Calculated properties

According to r2SCAN, PdZn₄ intermetallic in Cmmm, orthorhombic has an unscreened free-carrier plasma energy ħω_p of 7.84 eV, a smallest eigenvalue of the unscreened plasma frequency tensor of 7.26 eV, a ħω of the lowest plasmon of 13.01 eV, a −ε′/ε″ (633 nm) of 0.64, an absorptance averaged over the solar spectrum in the opaque limit of 26 % and a visible light transmittance of a 10 nm film of 20 %. According to r2SCAN, La2NiAu in P21/m has an unscreened free-carrier plasma energy ħω_p of 4.14 eV, a smallest eigenvalue of the unscreened plasma frequency tensor of 3.73 eV, a ħω of the lowest plasmon of 11.95 eV, a −ε′/ε″ (633 nm) of 0.23, an absorptance averaged over the solar spectrum in the opaque limit of 40 % and a visible light transmittance of a 10 nm film of 27 %. At the r2SCAN level, Ag₂ZnGa₃ intermetallic in Pmm2, orthorhombic shows an unscreened free-carrier plasma energy ħω_p of 7.62 eV, a smallest eigenvalue of the unscreened plasma frequency tensor of 7.43 eV, a ħω of the lowest plasmon of 12.48 eV, a −ε′/ε″ (633 nm) of 1.5, an absorptance averaged over the solar spectrum in the opaque limit of 16 % and a visible light transmittance of a 10 nm film of 17 %. According to r2SCAN, Sc₃PdPt₂ intermetallic in P4/mmm, tetragonal has an unscreened free-carrier plasma energy ħω_p of 6.78 eV, a ħω of the lowest plasmon of 2.63 eV, a width of the transparent window on the high-energy side of the plasmon of 0.00 eV, a −ε′/ε″ (633 nm) of 0.88, an absorptance averaged over the solar spectrum in the opaque limit of 35 % and a visible light transmittance of a 10 nm film of 55 %. According to r²SCAN+rVV10, the gold rhodium telluride AuRhTe₄ in C2/m, monoclinic has an unscreened free-carrier plasma energy ħω_p of 3.88 eV, a smallest eigenvalue of the unscreened plasma frequency tensor of 2.19 eV, a ħω of the lowest plasmon of 17.72 eV, a −ε′/ε″ (633 nm) of 0.30, an absorptance averaged over the solar spectrum in the opaque limit of 36 % and a visible light transmittance of a 10 nm film of 19 %. According to r2SCAN, the strontium aluminum germanide Sr₃Al₃Ge₂ in Cmcm, orthorhombic has an unscreened free-carrier plasma energy ħω_p of 2.40 eV, a smallest eigenvalue of the unscreened plasma frequency tensor of 1.23 eV, a ħω of the lowest plasmon of 12.18 eV, an absorptance averaged over the solar spectrum in the opaque limit of 54 %, a visible light transmittance of a 10 nm film of 29 % and a spectral width of the indefinite-permittivity range of 0.28 eV. According to r²SCAN+rVV10, La4Ag5Sb7 in I-42m has an unscreened free-carrier plasma energy ħω_p of 3.38 eV, a smallest eigenvalue of the unscreened plasma frequency tensor of 0.61 eV, a ħω of the lowest plasmon of 13.00 eV, an absorptance averaged over the solar spectrum in the opaque limit of 51 %, a visible light transmittance of a 10 nm film of 29 % and a spectral width of the indefinite-permittivity range of 0.34 eV. According to r²SCAN+rVV10, Y5Bi4Te in I4/m has an unscreened free-carrier plasma energy ħω_p of 3.15 eV, a ħω of the lowest plasmon of 0.80 eV, a width of the transparent window on the high-energy side of the plasmon of 0.05 eV, an absorptance averaged over the solar spectrum in the opaque limit of 61 %, a visible light transmittance of a 10 nm film of 33 % and a spectral width of the indefinite-permittivity range of 0.00 eV. According to r2SCAN, Au₂AlSn intermetallic in P2₁/m, monoclinic has an unscreened free-carrier plasma energy ħω_p of 6.39 eV, a smallest eigenvalue of the unscreened plasma frequency tensor of 5.61 eV, a ħω of the lowest plasmon of 12.22 eV, a −ε′/ε″ (633 nm) of 0.80, an absorptance averaged over the solar spectrum in the opaque limit of 24 % and a visible light transmittance of a 10 nm film of 16 %. According to r2SCAN, RhIrCu intermetallic in P4/nmm, tetragonal has an unscreened free-carrier plasma energy ħω_p of 6.75 eV, a smallest eigenvalue of the unscreened plasma frequency tensor of 5.49 eV, a −ε′/ε″ (633 nm) of 0.78, an absorptance averaged over the solar spectrum in the opaque limit of 22 %, a visible light transmittance of a 10 nm film of 12 % and a spectral width of the indefinite-permittivity range of 0.00 eV. At the r2SCAN level, the strontium copper antimonide Sr₃Cu₄Sb₄ in Immm, orthorhombic shows an unscreened free-carrier plasma energy ħω_p of 2.30 eV, a smallest eigenvalue of the unscreened plasma frequency tensor of 0.70 eV, a ħω of the lowest plasmon of 13.00 eV, an absorptance averaged over the solar spectrum in the opaque limit of 57 %, a visible light transmittance of a 10 nm film of 23 % and a spectral width of the indefinite-permittivity range of 0.33 eV. According to r2SCAN, Ca2Ir2Si in C2/c has an unscreened free-carrier plasma energy ħω_p of 2.48 eV, a smallest eigenvalue of the unscreened plasma frequency tensor of 1.51 eV, a ħω of the lowest plasmon of 13.77 eV, an absorptance averaged over the solar spectrum in the opaque limit of 53 %, a visible light transmittance of a 10 nm film of 33 % and a spectral width of the indefinite-permittivity range of 0.00 eV.